Simulation summary

Crystal  Symmetry  Method  Result
BaGeTeO6  #149  r²SCAN  u_rms,∥c(O, 298 K) 0.093 Å; √⟨u_⊥c²⟩ of O at 298 K 0.086 Å
In2WO6  P42/mnm  r²SCAN  u_rms,∥c(In, 298 K) 0.058 Å; √⟨u_⊥c²⟩ of In at 298 K 0.073 Å; u_rms,∥c(W, 298 K) 0.053 Å; √⟨u_⊥c²⟩ of W at 298 K 0.060 Å; u_rms,∥c(O, 298 K) 0.073 Å; √⟨u_⊥c²⟩ of O at 298 K 0.083 Å